Computed values

Task: estimate the SevenNet-l3i5 (machine-learned potential) result for ordered inverse spinel zinc orthotitanate.
Answer: formation energy -2.11 eV per atom
Experiment gives it a formation enthalpy of -1649.8 kJ/mol (tetragonal, 298 K).

Task: estimate the r²SCAN result for TaPd4Zn5 (space group P4/mmm).
Answer: formation energy -0.46 eV per atom

Q: What does SevenNet-0 (machine-learned potential) give for Mg3CdO4 (space group Cmmm, #65)?
A: The formation energy is -2.24 eV per atom.

Q: What does DFT-LDA give for In3NSb2 (space group I-4m2, #119) (remark: doubtful: it includes the strain energy of another functional's geometry)?
A: The formation energy is 0.16 eV per atom.